MnP-type PtGe
functional: SevenNet-0 (machine-learned potential)
volume of the conventional unit cell (Z = 4): 134.9 Å³

CrOCl [Pmmn]
functional: r2SCAN
volume of the conventional unit cell: 98.70 Å³
number of atoms in the cell: 6

cuprite-type Ag2O
functional: PBEsol
volume of the conventional unit cell (Z = 2): 104.9 Å³

TiF2Cl2 [Cmmm]
functional: optB88-vdW
volume of the conventional unit cell: 227.7 Å³
number of formula units Z: 2

GeTeSe [I212121]
functional: r²SCAN+rVV10
volume of the conventional unit cell: 368.9 Å³
number of formula units Z: 4

LaZnSi [P-6m2]
functional: PBEsol
volume of the conventional unit cell: 65.32 Å³
number of formula units Z: 1

CrB-type NiB
functional: r2SCAN
volume of the conventional unit cell (8 atoms): 63.17 Å³
volume per atom: 7.897 Å³

tetragonal SnP
functional: PBE
volume of the conventional unit cell (4 atoms): 91.18 Å³